DFT results

At the PET-OMAD-S (machine-learned potential) level, LaAg2Al3 (space group P6/mmm) shows a lowest zone-centre optic mode frequency (negative when imaginary) of 76.76 cm^-1, an isotropically averaged linear thermal expansion coefficient (TEC) at room temperature of 17.81 ppm/°C, a linear thermal expansion coefficient perpendicular to the c axis at room temperature of 18.42 ppm/°C, a CTE ∥ c at room temperature of 16.58 ppm/°C, a Grüneisen γ(300 K) of 2.176 and a molar heat capacity at constant pressure and 300 K of 145.92 J/(mol K).